ZnAuPd (No. 107) | DFT-LDA | unit-cell volume (6 atoms) 87.02 Å³
Zn₄PbS₄Te (No. 160) | PET-MAD-S 1.6 (machine-learned potential) | unit cell volume (hexagonal axes) 712.1 Å³ | number of formula units Z 3
HfLa₂CaAs₄ (No. 10) | r2SCAN+rVV10 | unit cell volume 205.1 Å³ | number of atoms in the cell 8
AlN₂Cl₃ (No. 186) | r2SCAN+D4 | cell volume 303.1 Å³ | number of atoms in the cell 12
Ga₂Mg₆N (No. 225) | DFT-LDA | cell volume V 608.1 Å³ | number of atoms in the cell 36
cesium lead iodide (No. 63) | WC | volume of the unit cell (Z = 4) 881.9 Å³ | volume per atom 44.10 Å³
BiPb (No. 123) | DFT (PBE) | unit-cell volume 64.62 Å³ | number of atoms in the cell 2 | volume per atom 32.31 Å³
Al2VO4(PO4) (P1) | DFT (PBEsol) | conventional cell volume 181.6 Å³ | number of atoms in the cell 12 | volume per atom 15.13 Å³
Al₅Cd₆NaAs₄S₈ (No. 160) | r2SCAN+rVV10 | unit cell volume (hexagonal axes, Z = 3) 1710 Å³ | volume per atom 23.75 Å³
Mn3CoSi4 (R3) | r2SCAN meta-GGA | unit cell volume (hexagonal axes) 275.8 Å³ | number of atoms in the cell 24 | volume per atom 11.49 Å³
BiSF (P3m1) | PBEsol+D3(BJ) (remark: doubtful: it relaxed to a cell whose proportions differ from the given one's by over 8%) | cell volume 55.52 Å³ | number of formula units Z 1 | volume per atom 18.51 Å³
MoW₂Si (No. 131) | DFT (PBEsol) | unit cell volume (8 atoms) 116.7 Å³
Al₁₁Zn₁₀Cu₂Pd₂₄Ta (No. 164) | r2SCAN meta-GGA | unit cell volume 678.2 Å³ | number of formula units Z 1
BeCo (Pm-3m) | DFT (PBEsol) | unit cell volume 16.86 Å³ | number of atoms in the cell 2
Pd₄Sr₄SbAs₃ (No. 44) | PET-OMAD-S (machine-learned potential) | cell volume V 576.8 Å³ | number of atoms in the cell 24 | volume per atom 24.03 Å³
lutetium tantalate (No. 13) | SevenNet-l3i5 (machine-learned potential) | volume of the unit cell 151.2 Å³ | number of atoms in the cell 12
PtMg₂SrGe (No. 107) | r2SCAN meta-GGA | unit-cell volume 224.7 Å³ | number of atoms in the cell 10
SbAsS3 (P21) | r2SCAN+rVV10 | unit cell volume (Z = 2) 263.0 Å³ | volume per atom 26.30 Å³
AuCu3-type lanthanum tristannide | r2SCAN meta-GGA | cell volume V 110.9 Å³ | number of atoms in the cell 4 | volume per atom 27.73 Å³
Cu₃Se₂S (No. 63) | r2SCAN+rVV10 | volume of the unit cell 437.3 Å³ | number of formula units Z 4
Be₂Zr (No. 194) | DFT (PBEsol) | conventional cell volume 79.92 Å³ | number of formula units Z 2
orthorhombic barium chloride (No. 62) | r2SCAN meta-GGA | volume of the unit cell (Z = 4) 355.8 Å³
iron orthosilicate olivine | r2SCAN meta-GGA | unit cell volume (Z = 4) 304.1 Å³
Ag₅FCl₄ (No. 139) | DFT (PBEsol) | unit cell volume (Z = 2) 407.3 Å³
MgO2 (Pa-3) | r2SCAN+rVV10 | cell volume 112.1 Å³ | number of formula units Z 4
SnAg₂BeTe₄ (No. 121) | HSE06 hybrid DFT | conventional cell volume (Z = 2) 484.8 Å³ | volume per atom 30.30 Å³
Zn₂SnCaO₄ (No. 25) | r2SCAN meta-GGA | cell volume (Z = 1) 128.3 Å³
ThNi3B (Imma) | r2SCAN+rVV10 | cell volume 276.0 Å³ | number of formula units Z 4
Ga₂NbScSb₂ (No. 6) | MACE-MPA-0 (machine-learned potential) | unit cell volume 120.1 Å³ | number of formula units Z 1 | volume per atom 20.02 Å³
Na₂HPS₄ (No. 1) | DFT (PBEsol) | conventional cell volume (Z = 1) 177.6 Å³ | volume per atom 22.20 Å³
B₃AlNAs₃ (No. 38) | r2SCAN meta-GGA | unit cell volume (Z = 2) 211.7 Å³
Hg₂Sr₂As₃ (No. 12) | r2SCAN meta-GGA | cell volume 749.8 Å³ | number of atoms in the cell 28 | volume per atom 26.78 Å³